Computed values

BiAu$_{2}$Rb$_{4}$P (space group Amm2) / r2SCAN+rVV10 / energy above the convex hull: 16 meV/atom / E$_{coh}$: 2.64 eV atom⁻¹ / density: 5.86 g/cm3 / formation enthalpy with spin-orbit coupling: -0.500 eV atom⁻¹
Cs$_{2}$RbKTe$_{2}$O$_{6}$ (space group P$\bar{3}$m1) / DFT-r2SCAN / energy above the convex hull: 0.0 meV/atom / E$_{coh}$: 3.68 eV atom⁻¹ / density: 4.35 g/cm3 / formation enthalpy with spin-orbit coupling: -1.623 eV atom⁻¹
In$_{5}$S$_{5}$Cl (space group P2$_{1}$/m) / DFT-r2SCAN / energy above the convex hull: 7 meV/atom / E$_{coh}$: 3.35 eV atom⁻¹ / density: 4.76 g/cm3
Ba2YVO6 (space group Fm-3m) / DFT-r2SCAN / energy above the convex hull: 99 meV/atom / E$_{coh}$: 6.19 eV atom⁻¹ / density: 6.03 g/cm3